Task: estimate the DFT-r2SCAN result for cubic Li4Ga3Si3O12Cl (space group P-43n).
Answer: largest shear thickness coupling k2 1.7 %, largest clamped film e31f 0.18 C/m² and largest harvesting figure 0.7 GPa

Task: estimate the DFT-PBEsol result for rhombohedral La3Au3Sb2AsH3 (space group R3).
Answer: volume 19 Å³ per atom

Q: What does r²SCAN+rVV10 shifted to the HSE06 gap give for monoclinic NaPb2NpTe4 (space group P2/m)?
A: The refractive index at long wavelengths is 3.31, the electronic permittivity is 11.0, the refractive index at 589 nm is 4.36, the birefringence at long wavelengths is 0.183, the birefringence at 589 nm is 0.494 and the onset of direct absorption at 1 per μm is 1.86 eV.

Task: estimate the r²SCAN+rVV10 with HSE06 band edges result for Te on the Ga site in tetragonal Ga2GeTe (space group I-42d) (in the growth that favours it most).
Answer: formation energy with Fermi level at valence band top (charge +2) 2.59 eV, formation energy with Fermi level at valence band top (charge +1) 2.29 eV, formation energy with Fermi level at valence band top (charge 0) 2.46 eV and formation energy with Fermi level at valence band top (charge -1) 3.01 eV

Q: What does DFT-r2SCAN give for ε-oxovanadium(V) phosphate (space group Cc) (remark: signs depend on the cell's orientation)?
A: The Pockels coefficient (r33) is 10.3 pm/V, the Pockels coefficient (r11) is 8.10 pm/V, the Pockels coefficient (r51) is 3.33 pm/V, the Pockels coefficient (r42) is 2.78 pm/V, the Pockels coefficient (r31) is -2.25 pm/V and the Pockels coefficient (r62) is 1.40 pm/V.

Task: estimate the DFT-HSE06 result for orthorhombic HgUO4 (space group Cmmm).
Answer: theoretical band gap 3.5 eV

Task: estimate the r²SCAN+rVV10 result for monoclinic C2H7CuNO6P2 (space group P2_1/c).
Answer: electron density of states mass 22 m_e, effective density of conduction states at 300 K 2.6e+21 per cm³, distance to the next conduction band of its spin 0.00 eV, hole mass 9.1 m_e, hole density of states mass 9.6 m_e and effective density of valence states at 300 K 7.4e+20 per cm³

Q: What does CCSD(T) embedded in RPA+ give for diffusion of O-site N via O vacancies in lanthanum aluminium oxide (LaAlO3) (rhombohedral, charge state +1) (remark: this method missed its lab check)?
A: The migration barrier (in all three dimensions) is 1.38 eV.

Q: What does r²SCAN+U give for alpha-manganese(II) pyrovanadate?
A: The bulk modulus is 85 GPa.

Task: estimate the r²SCAN+rVV10 result for CsPdH (space group Cmcm).
Answer: field gradient Vzz (Cs) -8.93 ×10²¹ V/m², field gradient's asymmetry (Cs) 0.60, quadrupole coupling size (Cs) 0.740 MHz, highest NQR line (Cs) 0.153 MHz, field gradient Vzz (H) -0.62 ×10²¹ V/m² and field gradient's asymmetry (H) 0.62

Q: What does DFT-r2SCAN give for the (0001) surface of HfCo3B2 (space group P6/mmm) (ending in HfB2 over 3 Co and, on the other side, ending in 3 Co over HfB2)?
A: The mean surface energy is 3.74 J/m² and the mean tensile surface stress averaged over directions is 2.6 N/m.

Q: What does r²SCAN+U give for triclinic V2O3F3 (space group P1)?
A: The elastic constant (C44) is 55.0 GPa, the elastic constant (C55) is 44.9 GPa, the elastic constant (C66) is 42.5 GPa, the elastic constant (C14) is 23.8 GPa, the elastic constant (C15) is -20.9 GPa and the elastic constant (C16) is -12.9 GPa.

Q: What does DFT-r2SCAN give for Zr5C4N (space group R-3m)?
A: The electron phonon coupling lambda is 0.37, the three lowest branches share of lambda is 8 %, the superconducting temperature is 0.37 K, the superconducting temperature anisotropic is 0.39 K, the superconducting temperature by McMillan's formula is 0.45 K and the superconducting temperature by Allen and Dynes formula is 0.46 K.

Task: estimate the DFT-r2SCAN result for Ag3Fe(CN)6 (space group P-31m).
Answer: elastic constant (C11) 23.9 GPa, elastic constant (C12) 10.5 GPa, elastic constant (C13) 41.2 GPa, elastic constant (C33) 131 GPa, elastic constant (C44) 23.5 GPa and elastic constant (C15) -10.0 GPa

Task: estimate the r²SCAN+rVV10 result for KTcH2Br8 (space group P-1).
Answer: energy above hull 68 meV/atom, cohesive energy 2.62 eV/atom and density 3.62 g/cm³

Q: What does AM05 give for hexagonal NaBeP (space group P-6m2) (remark: without LO-TO splitting)?
A: The top optical phonon is 657 cm⁻¹.

Task: estimate the DFT-r2SCAN result for tetragonal CrPdAl2 (space group P4/mmm).
Answer: field gradient Vzz (Cr) -2.54 ×10²¹ V/m², field gradient's asymmetry (Cr) 0.00, quadrupole coupling size (Cr) 9.23 MHz, highest NQR line (Cr) 4.61 MHz, field gradient Vzz (Pd) 4.45 ×10²¹ V/m² and field gradient's asymmetry (Pd) 0.00

Q: What does DFT-r2SCAN give for tetragonal WPd5Cu4 (space group P4/mmm)?
A: The unscreened plasma energy of free electrons is 5.33 eV, the least unscreened plasma energy over polarisations is 4.29 eV, the plasmonic quality −ε1/ε2 at 633 nm is 0.32, the sunlight absorbed by an opaque piece is 33 %, the daylight through a 10 nm film is 22 % and the width of hyperbolic range is 0.00 eV.

Task: estimate the DFT-r2SCAN result for monoclinic Tl3Tm2ScS6 (space group C2/m) (remark: 4f levels left out).
Answer: energy above hull 4 meV/atom, density 6.66 g/cm³ and formation energy with spin-orbit coupling -1.650 eV/atom

Task: estimate the DFT-r2SCAN result for rhombohedral Zn2Ga3AlO8 (space group R-3m) (-3% biaxial strain in the (0001) plane).
Answer: lowest optical phonon at the zone centre (negative if imaginary) 121.7 cm⁻¹, mean electronic relative permittivity 3.630, long-wavelength refractive index (mean over directions) 1.905 and birefringence (extraordinary less ordinary index) 0.015

Task: estimate the DFT-HSE06 result for the trigonal BaSi4O9(10-10) surface (space group P321) (2 O termination above O, from the bulk band edges).
Answer: surface electron affinity 2.2 eV

Q: What does DFT-r2SCAN give for La2HfO5 (space group Pnma) (at 300 K)?
A: The median speed (heat carriers along the best direction) is 2.2 km/s and the median lifetime (heat carriers along the best direction) is 15 ps.

Q: What does DFT-r2SCAN give for monoclinic BaP3 (space group C2/m)?
A: The electron mass (along b) is 0.26 m_e, the electron mass (at 2° from the normal to the ab plane) is 0.64 m_e and the electron mass (at 2° from a) is 1.5 m_e.

Task: estimate the DFT (LDA) result for orthorhombic silicon(IV) sulfide (-3% uniaxial strain along [100]) (remark: doubtful: it relaxed to a cell whose proportions differ from the given one's by over 8%).
Answer: lowest optical phonon at the zone centre (negative if imaginary) 88.78 cm⁻¹

Task: estimate the r²SCAN+U result for perovskite sodium uranate(V) (at 300 K).
Answer: lattice thermal conductivity within one 100 nm grain (a) 3.0 W/(m K), lattice thermal conductivity within one 100 nm grain (b) 3.2 W/(m K) and lattice thermal conductivity within one 100 nm grain (c) 3.0 W/(m K)

Q: What does DFT-r2SCAN give for monoclinic Eu(BF4)2 (space group C2/m)?
A: The energy of formation is -3.4 eV per atom.

Q: What does DFT-PBEsol give for AgCuBi (space group I4/mmm)?
A: The lowest optical phonon at the zone centre (negative if imaginary) is 53.61 cm⁻¹.

Q: What does DFT-HSE06 give for triclinic CuVF6 (space group P-1)?
A: The theoretical least direct gap is 3.41 eV.

Q: What does DFT-r2SCAN give for the tetragonal BeSiSb2(101) surface (space group I-42d)?
A: The surface energy is 0.8 J/m².

Q: What does HSE06 + SOC give for orthorhombic HgGeSe (space group Pmn2_1)?
A: The undoped conductivity over relaxation time (300 K) is 0.00073 ×10¹⁸ per Ω m s, the undoped conductivity over relaxation time (600 K) is 0.14 ×10¹⁸ per Ω m s and the undoped conductivity over relaxation time (900 K) is 1.0 ×10¹⁸ per Ω m s.

Q: What does DFT-r2SCAN give for orthorhombic TaCrSi (space group Pnma) (remark: The state that began with all its spins parallel has moments of quite other sizes, and lies 126 meV per spin above this order in r2SCAN, which is far less than in the model. So its spins don't follow the model, and none of these values can be relied on)?
A: The Neel temperature is 1300 K, the mean field temperature is 1830 K, the Curie Weiss temperature is -796 K, the magnon bandwidth is 528 meV and the fastest magnon speed is 120 km/s.

Task: estimate the DFT-r2SCAN result for tetragonal NiCu6Au (space group P4/mmm).
Answer: interband ε2 (3 eV) 8.3 and interband ε2 (5 eV) 5.9